Computed values

r2SCAN+rVV10 run on F-43m AlAs(110) on P-4m2 AlInP2(112) [zincblende (110)] (remark: not checked against measurements) finished: valence-band edge of AlAs above that of AlInP2 = 0.11 eV, conduction-band edge of AlAs above that of AlInP2 = -0.02 eV